When tetragonal cadmium beryllium sulfide (Cd3BeS4) (space group I-42m) is calculated with AFQMC on the volume (with the RPA's size correction), the bulk modulus from auxiliary-field quantum Monte Carlo is 72.2 GPa, the AFQMC equilibrium volume is 21.62 Å3/atom and the auxiliary-field quantum Monte Carlo correction to the volume is -2.0 %.

When tetragonal cesium neptunium fluoride (Cs2NpF8) (space group I4/mmm) is calculated with r²SCAN+U, the Bader partial charge averaged over Cs sites is 0.96 e, the Bader partial charge averaged over Np sites is 3.21 e and the Bader partial charge averaged over F sites is -0.64 e.

When tetragonal hafnium nickel germanide (Hf4NiGe) (space group I422) is calculated with r2SCAN, the magnitude of CQ(Ni) is 6.48 MHz, the highest zero-field quadrupole resonance frequency of the Ni nuclei is 3.24 MHz, the electric field gradient (EFG) Vzz at germanium nuclei is 8.70 ×10²¹ V/m², the asymmetry parameter of the electric field gradient at Ge is 0.00, the magnitude of CQ(Ge) is 41.2 MHz and the highest zero-field quadrupole resonance frequency of the Ge nuclei is 6.87 MHz.

When orthorhombic strontium titanium hydride (SrTiH5) (space group Pnma) is calculated with r²SCAN shifted to the HSE06 gap, the calculated optical absorption onset relative to Eg is 0.03 eV, the absorption threshold for vertical transitions at α = 10 μm⁻¹ is 1.94 eV and the ideal solar cell efficiency η (thickness L = 0.5 μm, direct absorption) is 25.0 %.

We ran r2SCAN on hexagonal intermetallic Hf3V2Ga3 (space group P6_3/mcm) and found that its electric field gradient (EFG) Vzz at hafnium nuclei is -12.7 ×10²¹ V/m², its asymmetry parameter of the electric field gradient at Hf is 0.49, its magnitude of CQ(Hf) is 1033 MHz, its highest zero-field quadrupole resonance frequency of the Hf nuclei is 216 MHz, its electric field gradient (EFG) Vzz at vanadium nuclei is -3.55 ×10²¹ V/m² and its asymmetry parameter of the electric field gradient at V is 0.05.

We ran r2SCAN on tetragonal titanium tantalum germanide (TiTa2Ge2) (space group P4/mbm) and found that its DOS at EF is 0.26 per eV per atom.

When orthorhombic intermetallic PtGa3 (space group Cmcm) is calculated with r2SCAN, the Im ε_inter at ħω = 3 eV is 21 and the Im ε_inter at ħω = 5 eV is 7.6.

We ran LDA on orthorhombic barium zinc oxide (BaZn2O3) (space group Immm) and found that its calculated direct band gap is 2.170 eV.

When orthorhombic intermetallic Ni5Ga3 (space group Pbam) is calculated with r2SCAN, the Ni-3d N(EF) per eV per Ni atom is 0.63, the Ga-4s N(EF) per eV per Ga atom is 0.028 and the Ga-4p N(EF) per eV per Ga atom is 0.27.

We ran r2SCAN on the 193Ir Mössbauer effect in rhombohedral intermetallic BaNi2Ir (space group R-3m) and found that its isomeric shift of iridium referred to Ir metal is 1.77 mm/s.

We ran r²SCAN+U on ZnMn3Al8O16 (space group P-4m2) (remark: the magnetic order is undecided) and found that its net magnetic moment μ is 0.18 μB/atom.

We ran r2SCAN on LaPtSi (space group I41md) (-1.5% biaxial strain in the (001) plane) and found that its lowest Γ-point phonon frequency excluding acoustic modes (imaginary reported as negative) is 74.60 cm^-1.